* MgCaScIn (F-43m): HSE06 softest optical mode frequency at q = 0 (negative if unstable) 125.3 1/cm
* PdSb2S4 (P2_1/c): HSE06+SOC intrinsic thermopower along the most conductive direction at 900 K 230 μV/K, intrinsic thermopower along the second most conductive direction at 900 K 344 μV/K, intrinsic thermopower along the third most conductive direction at 900 K -371 μV/K